formula & symmetry & case & functional & result \\
\hline
monoclinic PtC$_8$S$_4$F$_{12}$(010) & P2$_1$/c & - & r2SCAN+D4 & surface energy 0.09 J/m2 \\
cubic VCsN$_2$ & Fd-3m & -0.5% uniaxial strain along [110] & PBEsol & volume 17.8 Å³/atom \\
Rb2MnBr6 & Fm-3m & - & r2SCAN with spin–orbit coupling & orbital moments (spins along [1 1 −1], Mn) 0.044 μB; orbital moments (spins along [1 −1 0], Mn) 0.043 μB \\
half-Heusler SnCoTa(311) & - & terminated by Co over Ta, from the bulk band edges & HSE06 & surface electron affinity 3.04 eV \\
tetragonal Ni$_2$ZrMg & P4$_2$/mmc & - & PBEsol & volume 15.1 Å³/atom \\
cubic RhZnSr$_2$O$_6$ & Fm-3m & - & HSE06 & computed band gap 0.96 eV \\
rhombohedral ScAuO$_2$ & R-3m & at 300 K & r2SCAN & lattice thermal conductivity (a) 15 W/(m K); lattice thermal conductivity (b) 15 W/(m K); lattice thermal conductivity (c) 22 W/(m K) \\
K2RuO2F4 & C2/m & - & r2SCAN & formation energy -2.15 eV/atom \\